Computed values

Compound & Symmetry & Functional & Result \\
\hline
SnGeO$_4$ & #31 & PBE & volume of the conventional unit cell 133.7 Å³; number of formula units Z 2 \\
nickel ferrite & #74 & r²SCAN+U & volume of the conventional unit cell (Z = 8) 589.7 Å³ \\